Computed values

crystal & symmetry & functional & result \\
\hline
SrCaAl2Si2N6 & P1 & r2SCAN & unit-cell volume 143.9 Å³; number of formula units Z 1; volume per atom 11.99 Å³ \\
cubic cesium hexaiodostannate (Cs2SnI6) & Fm-3m, cubic & LDA & unit-cell volume (Z = 4) 1398 Å³; volume per atom 38.84 Å³ \\
Ag2CrOF4 & Cmc21 & PBE+U & unit-cell volume (Z = 4) 488.0 Å³ \\
Sc3BiN & Cmcm & r2SCAN & unit-cell volume (20 atoms) 391.4 Å³ \\
orthorhombic Ti2Ta3NbMo10 & Pmmm, orthorhombic & PBEsol & unit-cell volume 252.8 Å³; number of formula units Z 1; volume per atom 15.80 Å³ \\
BeCd4Se4S & I-4 & PET-OMAD-S+D3(BJ) (machine-learned potential) & unit-cell volume 478.9 Å³; number of formula units Z 2; volume per atom 23.94 Å³ \\
tetragonal Cu2InGaS4 & I-4, tetragonal & PBE & unit-cell volume (16 atoms) 327.9 Å³; volume per atom 20.49 Å³ \\
triclinic Ag15InSn7TcSe8S16 & P1, triclinic & r2SCANh & unit-cell volume (48 atoms) 1229 Å³; volume per atom 25.60 Å³ \\
cubic K3Sb & Fm-3m & PBE+D3 & unit-cell volume (Z = 4) 616.4 Å³ \\
rhombohedral GaAlP2 & R3m, rhombohedral & PET-MAD-S 1.6 (machine-learned potential) & unit-cell volume (hexagonal axes) 244.5 Å³; number of formula units Z 3 \\
AlInP2 & P-4m2 & SevenNet-0 (machine-learned potential) & unit-cell volume 93.81 Å³; number of formula units Z 1 \\
Ba3Tb2P4S16 & Pbcn & PBE & unit-cell volume (100 atoms) 2595 Å³ \\